DFT results

SrAgAl2Si (space group Imm2) | r2SCAN | bulk modulus 69 GPa
Zr2Al2SiTe (space group #63) | r2SCAN+rVV10 | bulk modulus 98 GPa
CsSrIrH6 (space group #216) | PET-OMat-S+D3(BJ) (machine-learned potential) | bulk modulus 32 GPa
Cs2KRbCa4Sb4 (space group #107) | LDA | bulk modulus 22 GPa
CaNiSi2 (space group #63) | SevenNet-l3i5 (machine-learned potential) | bulk modulus 90 GPa
AuSnSb2 (space group #65) | r2SCAN+rVV10 | bulk modulus 71 GPa
Sr2MgZn3 (space group Imm2) | r2SCAN | bulk modulus 34 GPa
Yb2WO6 (space group #13) | r2SCAN | bulk modulus 170 GPa